First-principles data

We ran DFT-PBEsol on BaPdSiZn<sub>2</sub> (I4mm, #107) and found that its density of electronic states g(E) within roughly 0.2 eV on either side of the Fermi level is 0.463 states/eV per atom.
When Ag<sub>2</sub>AlCaSe<sub>4</sub> (I222, #23) (on the lattice of BaAg2AlSe4) is calculated with optB86b-vdW, the density of electronic states g(E) within roughly 0.2 eV on either side of the Fermi level is 0.319 states/eV per atom.
When VCo3 (Pm-3m) is calculated with DFT-r2SCAN, the density of electronic states g(E) within roughly 0.2 eV on either side of the Fermi level is 0.660 states/eV per atom and the average Fermi velocity is 3.098 10⁵ m/s.
When Al<sub>3</sub>Ca<sub>3</sub>Cd<sub>2</sub>Zn (P-62m, #189) is calculated with DFT-HSE06, the density of electronic states g(E) within roughly 0.2 eV on either side of the Fermi level is 0.329 states/eV per atom.